Calculated properties

In vacancy in Cu2In2Te3S (C2) (in the growth that favours it most) was studied in r²SCAN+rVV10 with HSE06 band edges, where its defect formation energy of the 0 charge state for E_F at the valence band edge equals 2.17 eV, its defect formation energy of the -1 charge state for E_F at the valence band edge equals 2.20 eV, its defect formation energy of the -2 charge state for E_F at the valence band edge equals 2.54 eV and its defect formation energy of the -3 charge state for E_F at the valence band edge equals 3.19 eV. Within r²SCAN+rVV10 with HSE06 band edges, a thallium-on-tellurium antisite defect (TlTe) in LuTlTe2 (R-3m) (in the growth that favours it most) is found to have a defect formation energy of the -3 charge state for E_F at the valence band edge of 3.58 eV. A phosphorus dopant on an arsenic site (PAs) in PtSi3As2 (P1) (site 1a at 0.94 0.56 0.59, in the growth that favours it most) was studied in r²SCAN with HSE06 band edges, where its defect formation energy of the 0 charge state for E_F at the valence band edge equals -0.02 eV. A nitrogen dopant on a phosphorus site (NP) in skutterudite iridium triphosphide (in the growth that favours it most) was studied in r²SCAN with HSE06 band edges, where its defect formation energy of the 0 charge state for E_F at the valence band edge equals 3.04 eV, its defect formation energy of the -1 charge state for E_F at the valence band edge equals 3.13 eV and its defect formation energy of the -2 charge state for E_F at the valence band edge equals 3.63 eV.